- amorphous As38Se62: r2SCAN+rVV10 (remark: a learned potential made the glass) electronic contribution to the dielectric constant 8.36, total static dielectric constant 12.9
- non-crystalline Si0.51Al0.49O1.048N0.471: r2SCAN+rVV10 (remark: a learned potential made the glass) electronic contribution to the dielectric constant 3.05, total static dielectric constant 7.82
- non-crystalline Ge15Te10Se75: r2SCAN+rVV10 (remark: a learned potential made the glass) electronic contribution to the dielectric constant 7.55, total static dielectric constant 9.77
- non-crystalline Si0.9Ba0.1O0.671N0.82: r2SCAN+rVV10 (remark: a learned potential made the glass) electronic contribution to the dielectric constant 3.26, total static dielectric constant 7.53
- non-crystalline Ge23Si29Se24S24: r2SCAN+rVV10 (remark: a learned potential made the glass) electronic contribution to the dielectric constant 7.61, total static dielectric constant 10.5
- non-crystalline Si30.8N43.4H25.8 (mass density 2.3 g cm⁻³): r2SCAN+rVV10 (remark: a learned potential made the glass) electronic contribution to the dielectric constant 3.55, total static dielectric constant 6.42
- non-crystalline 69In2O3·21Ga2O3·10Al2O3: r2SCAN+rVV10 (remark: a learned potential made the glass) electronic contribution to the dielectric constant 4.13, total static dielectric constant 15.2
- amorphous Ti59Ba41 oxide: r2SCAN+rVV10 (remark: a learned potential made the glass) electronic contribution to the dielectric constant 3.96, total static dielectric constant 17.2